First-principles data

## Sr₂BiGaO₆ [P2₁/c]
DFT (r2SCAN) results
bulk modulus K: 145 GPa

## ScIr3Al2 [P4/mmm]
DFT (r2SCAN) results
calculated bandgap energy: 0.00 eV

## Co2Si-type Ni₂Ge(001)/trigonal GeO₂(101̄0) stack
r²SCAN+rVV10 with HSE06 band edges results
remark: this method failed a lab check: a barrier's change between two metals on one substrate
electron Schottky barrier: 1.95 eV
hole Schottky barrier: 3.48 eV

## Ba5Pt2Au5 [C2/m]
DFT (r2SCAN) results
density of states at the Fermi energy including spin-orbit interaction: 0.53 per eV per atom

## Sr₅InGa₅ [P6̄m2]
DFT (r2SCAN) results
mean atomic volume: 28.0 A^3/atom

## YFeRh4Ga2 [P4/mmm]
DFT (r2SCAN) results
modulus of elasticity in shear: 68.3 GPa
tensile modulus: 182 GPa
Poisson's ratio (μ): 0.33
crystal density: 9.69 g/cm^3
bulk modulus (K): 177 GPa
universal anisotropy index (5G_V/G_R + K_V/K_R − 6): 0.29

## amorphous Si65Ta13Y12Al10 oxide
DFT (r2SCAN) results
remark: a learned potential made the glass
ΔE_form: -3.026 eV atom⁻¹

## Cs₃K₃Ba₄Ta₂O₁₂ [F222]
r²SCAN+rVV10 results
modulus of elasticity in shear: 16 GPa
tensile modulus: 41 GPa

## CaAg [Cmcm]
WC results
calculated bandgap energy: 0.00 eV

## Ag4Te2S [C2/m]
hybrid DFT (HSE06) results
calculated band gap including spin-orbit coupling: 0.00 eV

## Pt₅AlSb [P4/mmm]
DFT (r2SCAN) results
density of states at the Fermi level: 0.16 per eV per atom

## Tb₃Si₂S₈I [C2/c]
DFT (r2SCAN) results
remark: 4f levels left out
band-gap shift per unit pressure: -8.9 meV/GPa
calculated hydrostatic deformation potential of the gap (dE_g/dlnV): 0.52 eV
calculated change in the smallest direct energy gap per unit volumetric strain: 0.52 eV
bulk modulus (K): 58.6 GPa

## Mg₃In₄Al [I4/mmm]
DFT (r2SCAN) results
V_zz(In): -3.92 ×10²¹ V/m²
η of the EFG at In: 0.50
size of the In NMR quadrupolar coupling C_Q: 73.2 MHz
position of the highest-frequency peak in the indium NQR spectrum: 11.9 MHz
V_zz(Al): 0.34 ×10²¹ V/m²
η of the EFG at Al: 0.00

## Cs₃MoF₆ [Fm3̄m]
hybrid DFT (HSE06) results
calculated lowest direct bandgap: 3.74 eV

## Sc₆Ru₂Bi [Immm]
DFT (r2SCAN) results
average atomic basin volume of scandium from Bader analysis: 14.8 Å^3
average atomic basin volume of ruthenium from Bader analysis: 32.9 Å^3
average atomic basin volume of bismuth from Bader analysis: 41.8 Å^3

## Zn₃V₂Si₄O₁₄ [C2/c]
hybrid DFT (HSE06) results
calculated bandgap energy: 3.03 eV